{"formula": "PdRu6Nb5", "sg": "No. 71", "xc": "DFT-r2SCAN", "reflectance at a wavelength of 450 nm [%]": 61, "reflectance at a wavelength of 550 nm [%]": 60, "reflectance at a wavelength of 633 nm [%]": 60, "reflectance at a wavelength of 650 nm [%]": 60}
{"formula": "Pd5Ag2Au5", "sg": "C2/m", "xc": "DFT-r2SCAN", "Pd-4d N(EF) per eV per Pd atom": 0.49, "Ag-4d N(EF) per eV per Ag atom": 0.064, "Au-5d N(EF) per eV per Au atom": 0.12}